DFT results

Rh2InGa (P4/mmm), interstitial H
functional: revTPSS
remark: in a cell of 16 atoms
binding energy of one added H atom: -1.02 eV
volume that one added H atom takes up: 3.4 Å³

LiAgCrO4 (I-4), +1.2% uniaxial strain along [001]
functional: DFT-HSE06
volume: 15 Å³/atom

Sc2ZrNi2 (P4/mbm)
functional: DFT-r2SCAN
interband ε2 (0.5 eV): 58
interband ε2 (0.75 eV): 40
interband ε2 (1 eV): 33
interband ε2 (1.25 eV): 28
interband ε2 (1.5 eV): 27
interband ε2 (2 eV): 20

Au2Al (Pnma), (001) surface, 8.9 Å film
functional: DFT-PBEsol
remark: doubtful
density of states within about 0.2 eV of the Fermi level: 0.398 states/eV per atom

hexagonal Y3CuZrS7 (P6_3mc, hexagonal)
functional: DFT-HSE06
density: 4.173 g/cm³
mean distance to the nearest neighbour: 2.438 Å
lattice constant a: 9.511 Å
lattice constant c: 6.562 Å
mean distance from the Zr site to its 4 nearest neighbours: 2.419 Å

rhombohedral CsAsF6 (cesium hexafluoroarsenate) (R-3, rhombohedral), positive charge carriers (holes)
functional: r2SCAN + SOC
remark: The holes are so heavy that they may hop rather than move in bands, which the calculation assumes
highest power factor over relaxation time (300 K): 4.1 ×10¹⁰ W/(m K² s)
highest power factor over relaxation time (600 K): 3.9 ×10¹⁰ W/(m K² s)
highest power factor over relaxation time (900 K): 3.2 ×10¹⁰ W/(m K² s)

monoclinic Cm2BrCl5 (Pm, monoclinic)
functional: r2SCAN+rVV10
sizes of spin moments (with spin-orbit coupling, Cm): 6.59 μB

2H-tungsten ditelluride (P6_3/mmc, hexagonal), biaxially strained by +0.8% in the (0001) plane
functional: CAM-B3LYP
calculated smallest direct gap: 3.705 eV

monoclinic Ba2CoInO5 (P2_1, monoclinic)
functional: r2SCAN+U shifted to the HSE06 gap
onset of direct absorption at 1 per μm: 3.36 eV
calculated onset above band gap: 0.08 eV
onset of direct absorption at 10 per μm: 3.55 eV
direct absorption at 589 nm: 0.00 per μm
efficiency of an ideal solar cell 0.5 μm thick by direct absorption: 2.0 %

trigonal Ti5Mn4 (P-3m1, trigonal)
functional: DFT-r2SCAN
magnetisation: 0.29 T
spin polarisation at Fermi level: -70 %

orthorhombic RuGa2 (Fddd, orthorhombic), at T = 300 K
functional: DFT-r2SCAN
frequency below which heat is carried (50%): 82 cm-1
frequency below which heat is carried (90%): 195 cm-1

monoclinic Na2UO3 (C2/m, monoclinic)
functional: r2SCAN+U
sizes of spin moments (with spin-orbit coupling, U): 1.57 μB
net spin moment (with spin-orbit coupling): 1.89 μB per formula unit